Simulation summary

Q: What does r2SCAN+rVV10 give for rhombohedral Bi2GeTe4 (space group R-3m)?
A: The total spin moment per formula unit is 0.00 μB.

Q: What does r2SCAN+rVV10 give for monoclinic Ba3CuZn3 (space group C2/m)?
A: The total spin moment per formula unit is 0.00 μB.

Q: What does r2SCANh give for Be15ZnSi16As32 (space group I-4)?
A: The total spin moment per formula unit is 0.00 μB.

Task: estimate the r²SCAN result for tetragonal Al2NaRbSi2 (space group P4/nmm).
Answer: total spin moment per formula unit 0.00 μB

Q: What does r2SCAN+rVV10 give for rhombohedral Te8TiZr4 (space group R-3m)?
A: The total spin moment per formula unit is 0.00 μB.

Task: estimate the PBEsol result for tetragonal CrGaMn2 (space group P4/mmm) (remark: doubtful).
Answer: total spin moment per formula unit 0.80 μB

Q: What does r2SCAN+rVV10 give for Sc2GeTe (space group R3m)?
A: The total spin moment per formula unit is 0.00 μB.

Task: estimate the PBEsol result for Ta2Co3Al3 (space group P-4m2) (remark: another spin order may be lower).
Answer: total spin moment per formula unit 1.30 μB